Calculated properties

formula & symmetry & system & functional & remark & result \\
\hline
rutile stannic oxide & P4$_2$/mnm & S$_{\mathrm{O}}$ defect & r2SCAN with HSE06 band edges & further charges may be stable & (+/0) thermodynamic transition level above the valence band edge 1.17 eV; (+/0) thermodynamic transition level below the conduction band edge 1.67 eV \\
indium oxyfluoride (111) & Fddd & top layer a half layer of F, then In, from the bulk band edges & HSE06 & - & E$_{vac}$ − E$_{CBM}$ 6.19 eV \\
CoNbTe$_2$ (cobalt niobium telluride) & P3m1 & - & r2SCAN+rVV10 & - & Nb quadrupolar coupling constant C$_Q$ (absolute value) 25.6 MHz; highest Nb NQR frequency 4.26 MHz \\
CuScS$_2$ (copper scandium sulfide) & P3m1 & Zr$_{\mathrm{Sc}}$ defect & r2SCAN with HSE06 band edges & - & spectral width of the emission at T = 300 K (h⁺ capture, initial q = 0) 0.25 eV \\
Hf5TiZn4 & P4/mmm & - & r²SCAN & - & Hf 5d orbital occupancy per atom 3.5; normalized first moment of the occupied Hf 5d projected density of states about E$_F$ -1.78 eV; Ti 3d orbital occupancy per atom 2.9; normalized first moment of the occupied Ti 3d projected density of states about E$_F$ -1.04 eV; Zn 3d orbital occupancy per atom 9.9; normalized first moment of the occupied Zn 3d projected density of states about E$_F$ -7.33 eV \\
Ta-Nb-W compound TaNb$_5$W$_6$ & Immm & - & r²SCAN & - & maximum ρλ over the transport axes 7.98 ×10⁻¹⁶ Ω m² \\
La2ZrS5 & Pnma & electrons & HSE06 + SOC & - & Seebeck coefficient α for a doping density of 1e+18/cm³ at 900 K -593 uV/K; Seebeck coefficient α for a doping density of 1e+19/cm³ at 900 K -396 uV/K; Seebeck coefficient α for a doping density of 1e+20/cm³ at 900 K -207 uV/K; Seebeck coefficient α for a doping density of 1e+21/cm³ at 900 K -66 uV/K \\
Fe-Co-Al compound Fe$_6$CoAl & P4/mmm & - & r²SCAN & - & C$_{abs}$/V of a small sphere in water (400–700 nm) 16 μm²/μm³; C$_{abs}$/V of a small sphere in water (700–1350 nm) 5.0 μm²/μm³ \\
Ag$_3$Fe$_3$Sc$_2$O$_3$F$_{12}$ & R32 & - & r²SCAN & - & magnetization allowing for noncollinear spins 0.00 T; net moment per magnetic atom from an unconstrained noncollinear calculation 0.00 μ_B \\
Sn$_3$Se$_2$S & P-3m1 & - & r2SCAN+rVV10 & - & average Sn Bader charge 0.96 e; average Se Bader charge -0.92 e; average S Bader charge -1.04 e \\
Sc$_5$Nb$_2$O$_{12}$ (scandium niobium oxide) & C2/m & -1% (100) biaxial strain & PBEsol & - & wavenumber of the lowest-lying optical phonon at the Brillouin zone centre (negative if imaginary) 89.55 cm-1 \\
La2O3 & P-3m1 & Cl migration by the interstitial mechanism, hexagonal, charge -1 & r²SCAN & In r2SCAN a form with the displaced host atom further from the guest, or the host further rearranged, lies up to 0.4 eV below the lowest compact form & migration barrier in the (0 0 1) plane 0.95 eV; upper-bound estimate of the three-dimensional migration energy barrier 2.21 eV \\
Hf$_3$ZrN$_3$ (hafnium zirconium nitride) & I-43m & - & r²SCAN & - & average atomic basin volume of hafnium from Bader analysis 13.5 Å³; average atomic basin volume of zirconium from Bader analysis 16.7 Å³; average atomic basin volume of nitrogen from Bader analysis 12.1 Å³ \\
In$_4$S$_4$TeSe & C2/m & - & PBEsol & - & average volume per atom 25.7 A^3/atom \\
Ni$_4$B$_3$ (nickel boride) & C2/c & (110) facet, top layer B, then B and 2 Ni & r²SCAN & - & surface energy 2.19 J/m^2 \\
Hf-Fe-Co compound Hf$_3$FeCo$_8$ & R3m & - & r²SCAN & - & Hf 5d partial density of states at the Fermi level per eV per Hf atom 0.46; Fe 3d partial density of states at the Fermi level per eV per Fe atom 0.47; Co 3d partial density of states at the Fermi level per eV per Co atom 0.61 \\
V$_2$AlC(0001) (P6$_3$/mmc)/ZrC(100) (Fm-3m) & - & - & r2SCAN+rVV10 & - & W$_{sep}$ 3.74 J/m^2; minimum interfacial distance 2.08 Å; work function of V$_2$AlC minus that of ZrC 0.722 eV \\
cubic lutetium pyrogermanate & - & - & r²SCAN & - & Pugh's ratio B/G 1.73; P-wave velocity V$_P$ 6.85 km/s; shear wave velocity 3.91 km/s; Debye velocity 4.35 km/s; T$_D$ 587 K; glass limit of κ$_{lat}$ 1.7 W/(m K) \\
SrTeO$_3$·H$_2$O (110) & P2$_1$/c & top layer Te, then H, from the bulk band edges & r2SCAN+rVV10 & - & E$_{vac}$ − E$_{CBM}$ 1.92 eV \\
BiGeTe$_3$ & P-31m & - & HSE06 & - & calculated band gap 0.34 eV \\
CaYB$_2$S$_6$ & R-3 & - & BLYP & - & average volume per atom 24.1 A^3/atom \\
C$_{26}$H$_{22}$Bi$_2$Br$_6$S$_4$ & P-1 & - & r2SCAN+rVV10 & - & average C Bader charge -0.06 e; average Bi Bader charge 1.49 e; average H Bader charge 0.07 e; average S Bader charge 0.08 e; average Br Bader charge -0.55 e \\
Lu$_2$ZrO$_5$ (lutetium zirconium oxide) & Cmcm & - & r²SCAN & - & total magnetic moment per atom 0.00 μB/atom \\
SiPtO$_4$ & I4$_1$md & - & PBEsol & doubtful: the cell is unstable against strain in DFT & C$_{11}$ 524.0 GPa; C$_{12}$ 56.18 GPa; C$_{13}$ 164.6 GPa; C$_{33}$ 683.3 GPa; C$_{44}$ 140.8 GPa \\